First-principles data

Within r2SCAN+rVV10, stannite-type InMn2CuSe4 (uniaxially strained by +1% along [110], zero transverse strain) is found to have a calculated band gap of 1.16 eV.
W3ZrRb2O12 in R-3m was studied in HSE06 hybrid DFT, where its calculated band gap equals 3.96 eV.
LiNaB2N2H10 in P-1 was studied in HSE06 hybrid DFT, where its calculated band gap equals 5.56 eV.
Within HSE06 hybrid DFT, ReMo2Ti2ScCu12Cs6Te8Se12S4 in C2 is found to have a calculated band gap of 0.74 eV.
A substitutionally disordered alloy of Si0.373Ge0.627 in Fd-3m was studied in HSE06 hybrid DFT, where its calculated band gap equals 1.06 eV. Experiment gives Si0.373Ge0.627 (alloy, amorphous) an optical gap of 1.51 eV (film, hydrogenated (a-SiGe:H), Tauc gap, Ge fraction from XPS, Tauc plot).
Within an optimally tuned hybrid with spin-orbit coupling, Sr2BN2I in P21/m is found to have a calculated band gap of 4.56 eV.
Within r2SCAN meta-GGA, In5As3Se3 in Pmm2 is found to have a calculated band gap of 0.39 eV.
Within HSE06 hybrid DFT, Ru4Zn2SnGe in P4/mmm is found to have a calculated band gap of 0.00 eV.
Zn4Hg3Mg8CaS16 in I-4m2 was studied in r2SCANh, where its calculated band gap equals 2.96 eV.
MoBr6 in R-3 (8 GPa) was studied in B1WC (remark: doubtful), where its calculated band gap equals 0.36 eV.
Ir3Ru in Cmmm was studied in PBEsol+DMFT, where its calculated band gap equals 0.00 eV.
Within r2SCAN meta-GGA, Ni9Hf2Ca in R-3m is found to have a calculated band gap of 0.00 eV.
Within HSE06 hybrid DFT, Ba2La4CuPtO10 in Cmmm is found to have a calculated band gap of 3.33 eV.
gamma-tin difluoride was studied in HSE06 hybrid DFT, where its calculated band gap equals 4.20 eV.
Within HSE06 hybrid DFT, C10H4N2S2 in P-1 is found to have a calculated band gap of 2.37 eV.
Within DFT (PBEsol), ScAuCd in P4/mmm is found to have a calculated band gap of 0.00 eV.